Calculated properties

| compound | space group | theory | result |
|---|---|---|---|
| Ti4N | Pm-3m | r²SCAN | volume of the conventional unit cell (5 atoms) 72.20 Å³; volume per atom 14.44 Å³ |
| InGaNAs | R3m, no. 160 | r²SCAN | volume of the conventional unit cell (hexagonal axes) 229.6 Å³; number of atoms in the cell 12 |
| PtSn2 | Pnnm, no. 58 | r²SCAN | volume of the conventional unit cell (Z = 2) 141.3 Å³; volume per atom 23.55 Å³ |
| NaAg2TlCl6 | R3, no. 146 | PET-OMat-S (machine-learned potential) | volume of the conventional unit cell (hexagonal axes, Z = 3) 780.9 Å³ |
| cadmium thiogallate (CdGa2S4) | - | r2SCAN-L | volume of the conventional unit cell (14 atoms) 320.7 Å³; volume per atom 22.91 Å³ |
| Ta3SeI4Br3 | P3m1, no. 156 | r2SCAN+rVV10 | volume of the conventional unit cell 317.6 Å³; number of atoms in the cell 11; volume per atom 28.87 Å³ |
| Cu2CdGeO4 | C2/c, no. 15 | r²SCAN | volume of the conventional unit cell 390.4 Å³; number of formula units Z 4; volume per atom 12.20 Å³ |
| Ta3Au | P4/mmm | LDA | volume of the conventional unit cell 68.28 Å³; number of atoms in the cell 4; volume per atom 17.07 Å³ |
| hcp Zn | P63/mmc | GGA-PBEsol | volume of the conventional unit cell (2 atoms) 28.09 Å³ |
| MgCdMn2O4 | Cmmm, no. 65 | PBE+U | volume of the conventional unit cell (16 atoms) 184.5 Å³ |
| Sn7STe6 | C2/m, no. 12 | r²SCAN | volume of the conventional unit cell (Z = 2) 873.5 Å³; volume per atom 31.20 Å³ |
| Ta2NbMo3 | P4/mmm | LAK | volume of the conventional unit cell 104.7 Å³; number of formula units Z 1 |
| GaS | P-6m2, no. 187 | r2SCAN+D3(BJ) | volume of the conventional unit cell 173.1 Å³; number of formula units Z 4 |
| YHf2N2 | R-3m, no. 166 | r²SCAN | volume of the conventional unit cell (hexagonal axes, 15 atoms) 226.6 Å³ |
| Sc8Te | P-62m, no. 189 | r²SCAN | volume of the conventional unit cell (9 atoms) 220.1 Å³ |
| CaCu2As2 | P-3m1, no. 164 | r²SCAN | volume of the conventional unit cell (5 atoms) 95.65 Å³; volume per atom 19.13 Å³ |